Crystal  Space group  Functional  Remark  Mean electron mass [m_e]
BaGaF5  C2/c  r²SCAN  -  0.59
Na$_{2}$TlInI$_{4}$  P2/m  LDA  doubtful  0.30
InAsS$_{2}$  C2/m  r²SCAN  -  0.29
silver lanthanum molybdate  P$\bar{3}$m1  r²SCAN  -  4.50